First-principles data

Compound & System & Functional & Remark & Result & experiment \\
\hline
amorphous B0.7Ca0.3O1.35/GaN insulator-semiconductor interface & - & r2SCAN with hybrid band edges & a learned potential made the glass; this method failed a lab check: barrier for electrons & conduction band offset (CBO, barrier for electrons) 3.398 eV & - \\
Mo substituting for Ti at the C49-TiSi2(010)/Si(001) interface & 2D concentration of 1.69×10¹⁴ atoms per cm² & r²SCAN & an idealized interface; this method failed its lab check & ΦBn 0.39 eV; barrier height for hole injection from the contact 0.39 eV & - \\
Pm-3m LaCd (100) deposited on I4/mmm Sr2TiO4 (001) & - & r2SCAN+rVV10 with HSE06 band edges & this method failed a lab check: a barrier's change between two metals on one substrate & electron Schottky barrier -0.09 eV; hole Schottky barrier 3.63 eV & - \\
YOF (0001) (rhombohedral oxyfluoride structure)–W (110) interface & - & r2SCAN+rVV10 with HSE06 band edges & - & electron Schottky barrier 2.77 eV & - \\
KBr (001) (rock salt structure)–NiAl (110) interface & - & r2SCAN+rVV10 with HSE06 band edges & - & electron Schottky barrier 3.33 eV & - \\
In in contact with InGaP2 (110) & - & r2SCAN with HSE06 band edges & this method failed a lab check: a barrier's change between two contacts on one III–V crystal; this method failed a lab check: a barrier's change between two nitrides or other such compounds on Si or Ge & electron Schottky barrier 1.01 eV; hole Schottky barrier 0.72 eV & - \\
P63/mmc Ti (0001) deposited on P4/nmm BiOCl (001), coincidence cell 2 & - & r2SCAN+rVV10 with HSE06 band edges & this method failed a lab check: a barrier's change between two metals on one substrate & electron Schottky barrier -0.222 eV; hole Schottky barrier 3.59 eV & - \\
NaTaO3 (120) (orthorhombic perovskite structure)–Ni (111) interface & - & r2SCAN+rVV10 with HSE06 band edges & - & electron Schottky barrier 0.502 eV & - \\
Fd-3m LaRh2 (100) deposited on Pa-3 RuS2 (100) & - & r2SCAN+rVV10 with HSE06 band edges & this method failed a lab check: a barrier's change between two metals on one substrate & electron Schottky barrier 0.30 eV; hole Schottky barrier 1.45 eV & - \\
P63/mmc Tm(0001) on Fm-3m ZrO2(111) & - & r2SCAN+rVV10 with HSE06 band edges & this method failed a lab check: a barrier's change between two metals on one substrate; 4f levels left out & electron Schottky barrier 0.47 eV; hole Schottky barrier 4.53 eV & - \\
Pnma Ni2Si(100) on Pnma BaSi2O5(100) & - & r2SCAN+rVV10 with HSE06 band edges & this method failed a lab check: a barrier's change between two metals on one substrate & electron Schottky barrier 2.65 eV; hole Schottky barrier 4.03 eV & - \\
Pmmn Cu3Al (001) deposited on Fm-3m KH (100) & - & r2SCAN+rVV10 with HSE06 band edges & this method failed a lab check: a barrier's change between two metals on one substrate & electron Schottky barrier 0.71 eV; hole Schottky barrier 3.80 eV & - \\
ScIr on diamond(111) & - & r2SCAN with HSE06 band edges & this method failed its lab check & electron Schottky barrier 3.92 eV; hole Schottky barrier 1.38 eV & - \\
La in contact with InP (100) & - & r2SCAN with HSE06 band edges & this method failed a lab check: a barrier's change between two contacts on one III–V crystal; this method failed a lab check: a barrier's change between two nitrides or other such compounds on Si or Ge & electron Schottky barrier -0.06 eV; hole Schottky barrier 1.39 eV & - \\
1L WSi2N4 on an Al (111) electrode & - & r2SCAN+rVV10 with HSE06 band edges & this method failed a lab check: a barrier's change between two contacts, against spectra & electron Schottky barrier 0.800 eV; hole Schottky barrier 1.89 eV & - \\
I4/mmm MoSi2 (110) deposited on C2/c BiO2 (111) & - & r2SCAN+rVV10 with HSE06 band edges & this method failed a lab check: a barrier's change between two metals on one substrate & electron Schottky barrier 0.151 eV; hole Schottky barrier 2.16 eV & - \\
platinum contact on GaAs, Pt(001)/GaAs(001), with antimony on the arsenic site at the interface & 2D concentration of 1.56×10¹⁴ atoms per cm² & r²SCAN & an idealized interface; this method failed its lab check on Si and Ge & ΦBn 0.64 eV; barrier height for hole injection from the contact 0.32 eV & - \\
Fm-3m Au (111) deposited on Immm Na2PtO2 (001) & - & r2SCAN+rVV10 with HSE06 band edges & this method failed a lab check: a barrier's change between two metals on one substrate & electron Schottky barrier 2.41 eV; hole Schottky barrier 0.776 eV & - \\
HfGa3 in contact with AlGaN2 (000-1) & - & r2SCAN with HSE06 band edges & this method failed its lab check & electron Schottky barrier 1.63 eV; hole Schottky barrier 2.56 eV & - \\
P63/mmc Ti (0001) deposited on Cmc21 Al4CO4 (110), coincidence cell 2 & - & r2SCAN+rVV10 with HSE06 band edges & this method failed a lab check: a barrier's change between two metals on one substrate & electron Schottky barrier 2.09 eV; hole Schottky barrier 3.12 eV & - \\
P-3m1 TiSe2 (0001) deposited on R-3c Al2O3 (0001) & - & r2SCAN+rVV10 with HSE06 band edges & this method failed a lab check: a barrier's change between two metals on one substrate & electron Schottky barrier 6.40 eV; hole Schottky barrier 1.80 eV & - \\
Cr in contact with CdTe (001) & - & r2SCAN with HSE06 band edges & this method failed a lab check: a barrier's change between two contacts on one III–V crystal; this method failed a lab check: a barrier's change between two nitrides or other such compounds on Si or Ge & electron Schottky barrier 0.208 eV; hole Schottky barrier 1.04 eV & Cr on CdTe: Schottky barrier for holes = 0.99 eV (single crystal, p-type, stoichiometric surface, cleaved or hydrogen heat treated) \\
Fm-3m Cu(111) on R-3m MgB9N(0001) & - & r2SCAN+rVV10 with HSE06 band edges & this method failed a lab check: a barrier's change between two metals on one substrate & electron Schottky barrier 1.43 eV; hole Schottky barrier 0.928 eV & - \\
Pm-3m Sr3SnO (110) deposited on Pm-3m LaAlO3 (110) & - & r2SCAN+rVV10 with HSE06 band edges & this method failed a lab check: a barrier's change between two metals on one substrate & electron Schottky barrier 0.51 eV; hole Schottky barrier 4.36 eV & - \\